Simulation summary

DFT-r2SCAN predicts that CaGa2SiP4 in I-42m has a hole mass (harmonic mean over directions) of 0.514 m_e and a highest zone-centre vibration of the computed cell of 483.1 cm⁻¹.
PET-MAD-S 1.6 (machine-learned potential) predicts that CuAg2Pd in I4/mmm has a shear modulus (Hill average) of 48.81 GPa, a Young's modulus (Hill average) of 128.5 GPa, an elastic constant C11 of 150.9 GPa, an elastic constant C12 of 100.7 GPa, an elastic constant C13 of 98.68 GPa and an elastic constant C33 of 155.0 GPa.
DFT-r2SCAN gives YPd4Au3O12 in Im-3 a mean Bader charge (Y) of 2.31 e, a mean Bader charge (Pd) of 1.30 e, a mean Bader charge (Au) of 1.17 e and a mean Bader charge (O) of -0.92 e.
DFT-r2SCAN predicts that ScTaIr2Sb2 in I-42d has a calculated least direct gap of 1.33 eV.